Simulation summary

Calculations on triclinic Sr3AgMg8P8O32 (P-1) with PBE0 yield a cell volume V (Z = 1) of 709.8 Å³.
Calculations on rhombohedral PtCdBi2O6 (R3) with r2SCAN yield a unit cell volume (hexagonal axes, Z = 3) of 418.2 Å³.
With r2SCAN, we obtain for SrCuF5 (C2/c) a unit-cell volume of 427.3 Å³ and a number of atoms in the cell of 28.
With r2SCAN, we obtain for tetragonal Mg2Cs3F7 (I4/mmm) a volume of the conventional unit cell of 404.9 Å³, a number of formula units Z of 2 and a volume per atom of 16.87 Å³.
With HSE06, we obtain for monoclinic Cu2SiS3 a unit-cell volume of 427.8 Å³, a number of atoms in the cell of 24 and a volume per atom of 17.82 Å³.
With r²SCAN+rVV10, we obtain for orthorhombic BiLa4O4Cl (Cmmm) a unit cell volume (Z = 2) of 437.2 Å³ and a volume per atom of 21.86 Å³.
With PBEsol, we obtain for orthorhombic Na5Rb6CsO12 (Pmm2) a volume of the conventional unit cell of 447.7 Å³, a number of atoms in the cell of 24 and a volume per atom of 18.66 Å³.
Calculations on Au4Ag (C2/m) with PBEsol yield a cell volume of 169.1 Å³ and a number of atoms in the cell of 10.
With LDA, we obtain for TiVS2Se2 (P-3m1) (remark: doubtful) a volume of the conventional unit cell of 105.4 Å³ and a number of atoms in the cell of 6.
With LDA, we obtain for SiGe5P8 (Pm) a unit-cell volume of 303.0 Å³ and a number of formula units Z of 1.
Calculations on orthorhombic Ba2RaAsAt3 (Pmmm) with r2SCAN yield a volume of the conventional unit cell (7 atoms) of 345.9 Å³ and a volume per atom of 49.42 Å³.
Calculations on PBr4Cl5 (P1) with r²SCAN+rVV10 yield a volume of the unit cell of 612.8 Å³ and a number of atoms in the cell of 20.